{"formula": "Ge₂AlTaO₆", "sg": "R3", "xc": "rev-vdW-DF2", "conventional cell volume (hexagonal axes, Z = 3) [Å³]": 426.9}
{"formula": "Mn3Cr2O6", "sg": "C2/m", "xc": "r2SCAN+U", "volume of the conventional unit cell (22 atoms) [Å³]": 238.7}
{"formula": "SrCa₈P", "sg": "P3̄m1", "xc": "DFT-r2SCAN", "unit cell volume (10 atoms) [Å³]": 424.1}
{"formula": "RbPuF₄", "sg": "Pnma", "xc": "r2SCAN+U", "volume of the unit cell [Å³]": 390.7, "number of atoms in the cell": 24}
{"formula": "MgLaYO₄", "sg": "Aem2", "xc": "MACE-MPA-0 (machine-learned potential)", "unit cell volume (Z = 4) [Å³]": 375.6, "volume per atom [Å³]": 13.42}
{"formula": "Ba₂Zn₇Ga", "sg": "P4̄m2", "xc": "optPBE-vdW", "cell volume V [Å³]": 230.8, "number of atoms in the cell": 10}
{"formula": "CsCl-type LiBr", "xc": "PET-OMAD-S+D3(BJ) (machine-learned potential)", "conventional cell volume (2 atoms) [Å³]": 39.38, "volume per atom [Å³]": 19.69}
{"formula": "LaNbO4", "sg": "P-4m2", "xc": "DFT-r2SCAN", "unit cell volume (6 atoms) [Å³]": 75.48, "volume per atom [Å³]": 12.58}
{"formula": "ordered SnTe₀.₅S₀.₅", "sg": "P2₁/m", "xc": "DFT-r2SCAN", "cell volume V [Å³]": 232.9, "number of atoms in the cell": 8, "volume per atom [Å³]": 29.11}
{"formula": "In₄NPAs₂", "sg": "P4̄2m", "xc": "r2SCAN+D3(BJ)", "cell volume V [Å³]": 190.1, "number of formula units Z": 1}
{"formula": "Li3Fe4Se4", "sg": "Cmm2", "xc": "DFT-r2SCAN", "conventional cell volume [Å³]": 391.4, "number of atoms in the cell": 22}
{"formula": "Ge₂N₂S", "sg": "I4/mmm", "xc": "DFT-HSE06", "unit cell volume [Å³]": 154.9, "number of formula units Z": 2}
{"formula": "CO₂", "sg": "P2₁/c", "xc": "DFT-r2SCAN", "volume of the conventional unit cell (72 atoms) [Å³]": 609.4, "volume per atom [Å³]": 8.464}
{"formula": "GePtO4", "sg": "I41md", "xc": "SG4", "unit cell volume [Å³]": 243.2, "number of atoms in the cell": 24}
{"formula": "SbS", "sg": "P3̄m1", "xc": "optB88-vdW", "cell volume (Z = 6) [Å³]": 318.3}
{"formula": "SrPdGa2Si", "sg": "Imm2", "xc": "DFT-r2SCAN", "cell volume [Å³]": 193.7, "number of formula units Z": 2}
{"formula": "La₅Y₄Mg", "sg": "P4/mmm", "xc": "DFT-r2SCAN", "cell volume V (10 atoms) [Å³]": 350.9}
{"formula": "Hf3VN4", "sg": "Pm-3m", "xc": "DFT-r2SCAN", "remark": "doubtful", "unit cell volume [Å³]": 87.45, "number of atoms in the cell": 8}
{"formula": "Pb₆Sb₆S₁₇", "sg": "P2₁2₁2", "xc": "DFT-r2SCAN", "unit cell volume [Å³]": 1471, "number of atoms in the cell": 58, "volume per atom [Å³]": 25.37}
{"formula": "AgScF₄", "sg": "R3̄m", "xc": "SevenNet-0 (machine-learned potential)", "volume of the unit cell (hexagonal axes, Z = 3) [Å³]": 246.5, "volume per atom [Å³]": 13.70}
{"formula": "Sc₆PtAuIn₄", "sg": "I4/mmm", "xc": "r2SCAN+rVV10+SOC", "cell volume V [Å³]": 500.9, "number of formula units Z": 2}
{"formula": "wurtz-stannite Li₂CdGeS₄", "xc": "DFT-HSE06", "unit cell volume (16 atoms) [Å³]": 341.4}
{"formula": "FePdPt2O6", "sg": "Cmmm", "xc": "r2SCAN+U", "unit cell volume (20 atoms) [Å³]": 224.4}
{"formula": "Ag2Sn", "sg": "R-3m", "xc": "DFT-PBEsol", "unit cell volume (hexagonal axes, Z = 3) [Å³]": 175.2}